r2SCAN's bands fitted to HSE06's (with spin-orbit coupling) run on Hg2WO4 in C2/c, temperature: 900, bands: hse06, doping: 19 finished: band gap Eg used in the calculation (HSE06 including spin–orbit interaction, overlap counted as negative) = 2.76 eV